{"formula": "C₁₆H₂₈N₂S₂Zn", "sg": "C2", "xc": "BEEF-vdW", "unit-cell volume (196 atoms) [Å³]": 2020}
{"formula": "GeHf3C3Sn", "sg": "Amm2", "xc": "DFT (PBEsol)", "conventional cell volume [Å³]": 290.2, "number of formula units Z": 2, "volume per atom [Å³]": 18.14}
{"formula": "CrAlGa₃", "sg": "R3̄m", "xc": "DFT (PBEsol)", "unit cell volume (hexagonal axes, 15 atoms) [Å³]": 262.1}
{"formula": "CsNaOsO4", "sg": "I-4", "xc": "HSE06 hybrid DFT", "cell volume V (14 atoms) [Å³]": 336.6}